We ran GGA-PBEsol on manganese telluride [F4̄3m] and found that its cell volume V is 243.1 Å³ and its number of formula units Z is 4.
When Pt₃Sb [I4/mmm] is calculated with PET-OMat-S (machine-learned potential), the cell volume (16 atoms) is 274.9 Å³.
We ran r²SCAN on DyCr₄Al₈ [I4/mmm] and found that its unit cell volume (26 atoms) is 420.7 Å³ and its volume per atom is 16.18 Å³.
We ran r2SCAN+rVV10 on NbNiSe₂ [P2₁/c] and found that its unit-cell volume is 310.1 Å³ and its number of formula units Z is 4.
When La₃Pt₂Ge₄ [C2/m] is calculated with r²SCAN, the volume of the unit cell (Z = 2) is 418.5 Å³ and the volume per atom is 23.25 Å³.
We ran r²SCAN on uranyl sulfate [P4₁22] and found that its unit cell volume is 608.3 Å³ and its number of atoms in the cell is 32.
When Al₅Co₂MnPtNi [Pm] is calculated with GGA-PBEsol, the cell volume is 120.9 Å³ and the number of atoms in the cell is 10.
When (NH₄)₃CsGe₄Br₁₂ [R3] is calculated with r2SCAN+rVV10, the unit cell volume (hexagonal axes) is 2043 Å³ and the number of formula units Z is 3.
When ScInO₃ [Cm] is calculated with SevenNet-l3i5 (machine-learned potential), the volume of the conventional unit cell (20 atoms) is 261.3 Å³.
When copper aluminum oxide [P3m1] is calculated with GGA-PBE, the cell volume V (Z = 1) is 45.95 Å³.
We ran r2SCAN+D4 on RhO(OH) [R3m] and found that its unit cell volume (hexagonal axes) is 110.3 Å³ and its number of formula units Z is 3.
We ran MACE-MPA-0 (machine-learned potential) on molybdenum monoarsenide [I4₁md] and found that its conventional cell volume is 127.2 Å³ and its number of formula units Z is 4.